r2SCAN meta-GGA run on monoclinic Ta₅Rh in C2/m, No. 12 finished: elastic constant (C46) = 5.2 GPa
r2SCAN meta-GGA run on orthorhombic Sc₂SbSe in Pnma, No. 62 finished: elastic constant (C44) = 49.0 GPa, elastic constant (C55) = 67.1 GPa, elastic constant (C66) = 49.6 GPa
r2SCAN+rVV10 run on I-42d AgGaTe2(110) on P213 FeSi(110) finished: work of separation = 1.76 J/m², shortest distance across = 2.38 Å, interface dipole = -0.820 eV
r2SCAN meta-GGA run on CaTaB4 in Pbam finished: ratio of the second-greatest to the greatest of the three principal plasma energies = 0.82, share of sunlight that a flat surface absorbs = 56 %, transmittance of daylight through a film 10 nm thick = 33 %, plasmonic quality −ε1/ε2 at 633 nm = 0.00, reflectance at 633 nm = 39 %, contrast of the reflectance between polarisations at 633 nm = 11 points
HSE06 hybrid DFT run on tetragonal BaTiO3 in P4mm finished: computed least direct gap = 3.77 eV, computed band gap with spin-orbit coupling = 3.31 eV [measured: smallest direct gap = 3.05 eV (tetragonal, single crystal, 298 K, from k^2 extrapolation, optical absorption edge), band gap = 3.1 eV (undoped, approximate)]
DD-RSH-CAM run on In2Se3 in Cc, Se on In's site, site 4a at 0.03 0.26 0.5 (remark: further charges may be stable) finished: transition level above valence band (+3/0) = 0.54 eV, transition level below conduction band (+3/0) = 1.28 eV, transition level above valence band (0/-1) = 0.67 eV, transition level below conduction band (0/-1) = 1.14 eV
G0W0@r2SCAN run on monoclinic ordered Cs₀.₅Rb₀.₅Si in C2/c, No. 15 finished: computed band gap by G0W0 = 2.39 eV
r2SCAN meta-GGA run on tetragonal Sc₅SiSe₄ in I4/m, No. 87 finished: electron phonon coupling lambda = 0.34, three lowest branches share of lambda = 12 %, superconducting temperature = 0.00 K, superconducting temperature anisotropic = 0.11 K, Sommerfeld coefficient with phonon enhancement = 16 mJ/(K² mol of formula units), states of both spins at Fermi level = 0.50 per eV per atom